Computed values

BEEF-vdW run on AuLa (Pnma, orthorhombic) finished: unit cell volume (8 atoms) = 229.0 Å³
r²SCAN run on Al5Co4Ru (Cmmm, orthorhombic) finished: unit cell volume (20 atoms) = 234.1 Å³
PBEsol run on Sn2ZrN4 (R3m, rhombohedral) finished: unit cell volume (hexagonal axes) = 560.8 Å³, number of atoms in the cell = 42, volume per atom = 13.35 Å³
LDA run on Cd3Pu (Pm-3m, cubic) (remark: not the ground state) finished: unit cell volume = 91.58 Å³, number of formula units Z = 1
PBE run on TiIrO4 (Cmmm) finished: unit cell volume = 130.6 Å³, number of atoms in the cell = 12
PBE run on Pt2Pd2SiGe3 (I4mm, tetragonal) finished: unit cell volume = 254.6 Å³, number of formula units Z = 2
PBE run on InBSb2 (R3m, rhombohedral) finished: unit cell volume (hexagonal axes, Z = 3) = 327.9 Å³, volume per atom = 27.33 Å³
PBEsol run on scandium tantalate (Cmmm, orthorhombic) finished: unit cell volume (12 atoms) = 141.4 Å³
HISS run on VZrO4 (Pc, monoclinic) finished: unit cell volume = 126.3 Å³, number of atoms in the cell = 12
LDA run on rhombohedral chromium tribromide finished: unit cell volume (hexagonal axes) = 576.1 Å³, number of atoms in the cell = 24
SevenNet-0 (machine-learned potential) run on SnGeSi2O8 (C2/m, monoclinic) finished: unit cell volume = 228.7 Å³, number of formula units Z = 2, volume per atom = 9.531 Å³
SOGGA run on AlZn2Pt3 (Cmmm, orthorhombic) finished: unit cell volume (12 atoms) = 167.8 Å³, volume per atom = 13.99 Å³
PBE run on Ti2CaSrO6 (P4/mmm, tetragonal) finished: unit cell volume = 119.4 Å³, number of formula units Z = 1, volume per atom = 11.94 Å³
PBEsol run on ZnSc2Si2 (P4/mbm, tetragonal) finished: unit cell volume = 167.4 Å³, number of atoms in the cell = 10
r²SCAN run on ZrSiC2 (P3m1, trigonal) finished: unit cell volume = 267.7 Å³, number of formula units Z = 5, volume per atom = 13.38 Å³
PBEsol run on Pd6Cu (R-3) finished: unit cell volume (hexagonal axes) = 297.4 Å³, number of formula units Z = 3
r²SCAN run on Nb33B6N14 (P321, trigonal) finished: unit cell volume = 689.0 Å³, number of atoms in the cell = 53, volume per atom = 13.00 Å³
r²SCAN run on MoLiB4 (P6/mmm, hexagonal) finished: unit cell volume = 53.28 Å³, number of formula units Z = 1, volume per atom = 8.880 Å³
PBEsol run on GaCuPt2 (P4/mmm, tetragonal) finished: unit cell volume = 55.20 Å³, number of atoms in the cell = 4
r2SCAN+U+rVV10 run on Bi2Ni2O5 (P2) finished: unit cell volume = 1025 Å³, number of formula units Z = 8
PET-OMat-S (machine-learned potential) run on Ti2NiMnO6 (R3, rhombohedral) (remark: not the ground state) finished: unit cell volume (hexagonal axes) = 324.0 Å³, number of atoms in the cell = 30
MACE-MPA-0 (machine-learned potential) run on AlAuTi2 (I4/mmm, tetragonal) finished: unit cell volume (Z = 2) = 130.0 Å³
SCAN+rVV10 run on AuYO2 (R-3m, rhombohedral) finished: unit cell volume (hexagonal axes, Z = 3) = 195.6 Å³
OFR2 run on Nb2WZrN4 (P3m1, trigonal) finished: unit cell volume = 85.89 Å³, number of atoms in the cell = 8
HSE06 run on YHf2N3 (I4/mmm) finished: unit cell volume (Z = 2) = 148.6 Å³
PBEsol run on Nb2CrCN2 (Immm, orthorhombic) finished: unit cell volume = 120.6 Å³, number of atoms in the cell = 12, volume per atom = 10.05 Å³
r2SCAN+rVV10 run on RbScZnCl6 (P312) finished: unit cell volume (9 atoms) = 256.9 Å³, volume per atom = 28.55 Å³
HSE06 run on NaK2As (Cmcm, orthorhombic) finished: unit cell volume = 549.3 Å³, number of atoms in the cell = 16, volume per atom = 34.33 Å³
BEEF-vdW run on ordered TlGaS0.5Te1.5 (P3m1, trigonal) finished: unit cell volume = 279.6 Å³, number of atoms in the cell = 8
HSE06 run on LiSr2NTe (P4/mmm) finished: unit cell volume = 118.2 Å³, number of formula units Z = 1
r2SCAN+rVV10 run on Al3GaSb4 (P-43m, cubic) finished: unit cell volume = 232.2 Å³, number of formula units Z = 1, volume per atom = 29.02 Å³
HSE06 run on Ge(TeO3)2 (P21/c) finished: unit cell volume (18 atoms) = 278.6 Å³, volume per atom = 15.48 Å³